Simulation summary

formula, symmetry, method, result
YSc₄Ru₅, P4/mmm, r2SCAN, stiffness coefficient c11 251 GPa; stiffness coefficient c12 88.9 GPa; stiffness coefficient c13 90.0 GPa; stiffness coefficient c33 254 GPa; stiffness coefficient c44 41.1 GPa; stiffness coefficient c66 40.2 GPa
T′-Nd₂CuO₄, -, r2SCAN, stiffness coefficient c11 265 GPa; stiffness coefficient c12 158 GPa; stiffness coefficient c13 70.5 GPa; stiffness coefficient c33 242 GPa; stiffness coefficient c44 44.8 GPa; stiffness coefficient c66 127 GPa
Ca₂PtRhO₆, C2/m, r2SCAN, stiffness coefficient c46 -5.0 GPa
NaLa2(CO3)3F, P-6m2, r2SCAN, stiffness coefficient c11 177 GPa; stiffness coefficient c12 86.0 GPa; stiffness coefficient c13 50.6 GPa; stiffness coefficient c33 161 GPa; stiffness coefficient c44 24.6 GPa
RbAuTe, P6₃/mmc, r2SCAN+rVV10, stiffness coefficient c11 87.1 GPa; stiffness coefficient c12 47.0 GPa; stiffness coefficient c13 13.6 GPa; stiffness coefficient c33 33.2 GPa; stiffness coefficient c44 14.3 GPa
Cd₃In₂Cl₈, C2/m, r2SCAN+rVV10, stiffness coefficient c11 26.6 GPa; stiffness coefficient c12 13.5 GPa; stiffness coefficient c13 18.8 GPa; stiffness coefficient c22 33.4 GPa; stiffness coefficient c23 19.6 GPa; stiffness coefficient c33 37.9 GPa
LaNi₂B₂C, I4/mmm, r2SCAN, stiffness coefficient c11 279 GPa; stiffness coefficient c12 120 GPa; stiffness coefficient c13 131 GPa; stiffness coefficient c33 244 GPa; stiffness coefficient c44 58.0 GPa; stiffness coefficient c66 101 GPa
PrIrGe, Pnma, r2SCAN, stiffness coefficient c44 72.7 GPa; stiffness coefficient c55 65.6 GPa; stiffness coefficient c66 60.2 GPa